Simulation summary

Crystal & Space group & Functional & Remark & Result \\
\hline
Ca2AuSb & Fm-3m, No. 225 & r2SCAN+rVV10 shifted to the HSE06 gap & - & direct absorption at 589 nm 70 per μm; efficiency of an ideal solar cell 0.5 μm thick by direct absorption 7.7 % \\
C12H10ClIN2 & P-1, No. 2 & r2SCAN+rVV10 & - & bulk modulus 13 GPa \\
C7H3F2P & P21/m, No. 11 & rVV10 & - & bulk modulus 10 GPa \\
C12H16CdN2Te8 & C2/m, No. 12 & TM & doubtful: it includes the strain energy of another functional's geometry & energy of formation 0.20 eV per atom \\
KGeF3 & P21/m, No. 11 & r2SCAN+rVV10 shifted to the HSE06 gap & - & onset of direct absorption at 1 per μm 4.91 eV; calculated onset above band gap 0.10 eV; onset of direct absorption at 10 per μm 4.91 eV; direct absorption at 589 nm 0.00 per μm; efficiency of an ideal solar cell 0.5 μm thick by direct absorption 0.0 % \\
rubidium hexafluorobismuthate & P42/mcm, No. 132 & DFT-r2SCAN & - & energy above hull 15 meV/atom; cohesive energy 3.42 eV/atom; density 4.40 g/cm³; formation energy with spin-orbit coupling -2.318 eV/atom \\
rhombohedral Ca3SiO5 & R3m & DFT-r2SCAN & - & bulk modulus 109 GPa \\
YBiCr2O8 & F222, No. 22 & r2SCAN+U & - & shear modulus 42.5 GPa; Young's modulus 115 GPa; Poisson ratio 0.35; density 5.37 g/cm³; hydrostatic bulk modulus 123 GPa; universal anisotropy index 3.2 \\